Calculated properties

With DFT-r2SCAN, we obtain for InLiSi₂O₆ clinopyroxene a Si a-axis RMS displacement at 298 K of 0.064 Å, an RMS atomic displacement (Si, b axis, 298 K) of 0.072 Å, a Si c-axis RMS displacement at 298 K of 0.061 Å, an O a-axis RMS displacement at 298 K of 0.082 Å, an RMS atomic displacement (O, b axis, 298 K) of 0.095 Å and an O c-axis RMS displacement at 298 K of 0.080 Å.